{"formula": "HgZn2S3", "sg": "Cmc21", "xc": "Stillinger-Weber (force field)", "unit cell volume [Å³]": 516.0, "number of formula units Z": 4}
{"formula": "BaAg2GeSe4", "sg": "I-42m", "xc": "PET-MAD-S 1.6 (machine-learned potential)", "unit cell volume (Z = 2) [Å³]": 431.2}
{"formula": "OsInGa2", "sg": "Pmn21", "xc": "r2SCAN+rVV10", "unit cell volume [Å³]": 308.2, "number of atoms in the cell": 16}
{"formula": "FeIr3", "sg": "Pm-3m", "xc": "PET-OMat-S (machine-learned potential)", "unit cell volume (4 atoms) [Å³]": 55.65, "volume per atom [Å³]": 13.91}